{"compound": "LiPt2O3(OH)3", "space_group": "Cm", "method": "r2SCAN+D4", "volume of the conventional unit cell [Å³]": 219.8, "number of atoms in the cell": 24}
{"compound": "Nb2Si3C3Sn2", "space_group": "P3m1", "method": "rev-vdW-DF2", "volume of the conventional unit cell (10 atoms) [Å³]": 154.5, "volume per atom [Å³]": 15.45}
{"compound": "NaOCN", "space_group": "R3m", "method": "r2SCAN", "volume of the conventional unit cell (hexagonal axes, Z = 3) [Å³]": 167.2}
{"compound": "double perovskite Ca2InTaO6", "method": "r2SCANh", "volume of the conventional unit cell (20 atoms) [Å³]": 248.0, "volume per atom [Å³]": 12.40}
{"compound": "Si3GeN4SeO", "space_group": "P1", "method": "PBE", "volume of the conventional unit cell (10 atoms) [Å³]": 133.8, "volume per atom [Å³]": 13.38}
{"compound": "Li2ZrTiPt2Ga2", "space_group": "R3m", "method": "r2SCAN", "volume of the conventional unit cell (hexagonal axes) [Å³]": 358.8, "number of atoms in the cell": 24}
{"compound": "MgIrSn4", "space_group": "I4/mcm", "method": "r2SCAN", "volume of the conventional unit cell [Å³]": 536.4, "number of formula units Z": 4}
{"compound": "rock-salt TiN", "space_group": "Fm-3m", "method": "LDA", "volume of the conventional unit cell [Å³]": 73.06, "number of formula units Z": 4}
{"compound": "LuIn3C6N12", "space_group": "R3", "method": "HSE06", "volume of the conventional unit cell (hexagonal axes, 66 atoms) [Å³]": 955.8, "volume per atom [Å³]": 14.48}
{"compound": "Sr2BaAl", "space_group": "P4mm", "method": "PBEsol", "volume of the conventional unit cell [Å³]": 168.9, "number of atoms in the cell": 4}
{"compound": "Sr6La2Al4O15", "space_group": "Cc", "method": "HSE06", "volume of the conventional unit cell [Å³]": 1522, "number of formula units Z": 4}
{"compound": "cotunnite-type SrH2", "space_group": "Pnma", "method": "vdW-DF3-opt2", "volume of the conventional unit cell (Z = 4) [Å³]": 174.0}